We ran DFT-r2SCAN on La₃O₇ [Cm] (remark: the magnetic order is undecided) and found that its net magnetisation per formula unit is 1.0 μB.
We ran DFT-PBE on CuNiCl4 [Cmmm] (remark: another spin order may be lower) and found that its magnetic moment is 1.03 μB/formula unit.
We ran DFT-HSE06 on Ni₃Li₅O₈ [Cm] and found that its magnetic moment per formula unit is 0.00 μB.
When InBe₁₆Ge₁₅As₃₂ [P-4] is calculated with r²SCANh, the total moment μ_tot is 0.00 μB per formula unit.
When Al₈Ga₃YP₁₂ [P1] is calculated with B3LYP, the magnetic moment is 0.00 μB/formula unit.
We ran DFT-r2SCAN on BaLiBr₂Cl [Cmcm] and found that its net moment is 0.00 μB/formula unit.
We ran LDA (VWN) on ReNbSSe₃ [P3m1] and found that its total spin moment per formula unit is 0.00 μB.
When VIr₃O₈ [Cmmm] is calculated with DFT-PBE (remark: another spin order may be lower), the net moment is 0.62 μB/formula unit.
When Ti₁₅MnS₃₂ [R-3m] is calculated with r²SCANh (remark: the magnetic order is undecided), the net moment is 3.00 μB/formula unit.
When Zr4FeCo [I422] is calculated with DFT-r2SCAN, the net moment is 0.00 μB/formula unit.
When VKBr₃ [P6₃/mmc] is calculated with r²SCAN+U, the net magnetic moment is 0.00 μB per formula unit.
When CuSbTe [I41md] is calculated with DFT-r2SCAN, the magnetic moment per formula unit is 0.00 μB.
When LaTcAsO [P4/nmm] is calculated with DFT-r2SCAN (remark: the magnetic order is undecided), the magnetic moment is 0.78 μB per formula unit.
When MgCuBi₂Ba₂F₁₄ [C2/c] is calculated with DFT-r2SCAN, the total moment μ_tot is 1.0 μB per formula unit.
We ran AM05 on L10 NiPd [P4/mmm] and found that its magnetic moment per formula unit is 1.03 μB.
When Be₂BaS₃ [Cmcm] is calculated with DFT-r2SCAN, the total magnetic moment is 0.00 μB per formula unit.
We ran DFT-PBEsol on Cu8Ti3 [C2/m] (remark: another spin order may be lower) and found that its total magnetic moment is 0.62 μB/formula unit.
We ran r²SCAN+rVV10 on Ba2ZnAsN [P21/m] and found that its magnetic moment is 0.00 μB per formula unit.
When Ta₁₂Au₂N₁₁ [P6₃/mmc] is calculated with DFT-r2SCAN, the net moment is 0.00 μB/formula unit.
When RbKNbF6 [P-31c] is calculated with DFT-r2SCAN, the total magnetic moment is 1.00 μB per formula unit.
We ran DFT-PBEsol on NiPd2Fe [P4/mmm] and found that its magnetic moment is 4.53 μB/formula unit.
When Hg₂Pd₅Mg [I4/mmm] is calculated with DFT-r2SCAN, the total magnetic moment is 0.00 μB/formula unit.
We ran DFT (LDA) on RuSr₂LiO₆ [I4/m] and found that its magnetic moment is 0.00 μB per formula unit.
We ran DFT-PBEsol on CoPdNi3 [Cm] (remark: another spin order may be lower) and found that its magnetic moment is 3.88 μB per formula unit.
When Zn₃MgSrSe₅ [P2₁3] is calculated with r²SCAN+rVV10, the total spin moment per formula unit is 0.00 μB.
We ran r²SCAN+rVV10 on CuSbS₃ [Cc] and found that its total magnetic moment per formula unit is 0.00 μB.
We ran DFT-r2SCAN on Hf2MnFe2Ga [Cmcm] and found that its net moment per formula unit is 0.00 μB.
We ran DFT-r2SCAN on CuLa₂ [Cmcm] and found that its net magnetisation per formula unit is 0.00 μB.
We ran DFT-r2SCAN on Al₁₆Ir₇Ti₆ [Fm-3m] and found that its magnetic moment per formula unit is 0.00 μB.
We ran DFT-r2SCAN on Ru₁₂U₂Si₇ [P-6] and found that its total spin moment per formula unit is 0.00 μB.
When rhombohedral lanthanum iron oxide is calculated with DFT-r2SCAN, the total spin moment per formula unit is 0.00 μB.
We ran r²SCAN+U+rVV10 on CoF₂·2H₂O [P-1] and found that its total magnetic moment per formula unit is 0.00 μB.